Simulation summary

Si3C2Ge (No. 8); HSE06; volume of the conventional unit cell (12 atoms) 166.3 Å³
VPtSi (F-43m); PBE; volume of the conventional unit cell (Z = 4) 196.7 Å³
CdSnNSb (No. 156); PBE; volume of the conventional unit cell (Z = 1) 102.7 Å³
SnGeSb2Te5 (No. 1); SevenNet-l3i5 (machine-learned potential); volume of the conventional unit cell (9 atoms) 303.8 Å³
MgPd3Pt2 (No. 164); GAM; volume of the conventional unit cell 97.15 Å³; number of atoms in the cell 6
Ti3CuAl2 (No. 10); PBEsol; volume of the conventional unit cell 180.8 Å³; number of atoms in the cell 12; volume per atom 15.06 Å³
strontium pyroniobate (No. 36); SevenNet-l3i5 (machine-learned potential); volume of the conventional unit cell 636.7 Å³; number of atoms in the cell 44
ZrNbTiN3 (No. 182); HSE06; volume of the conventional unit cell 131.0 Å³; number of atoms in the cell 12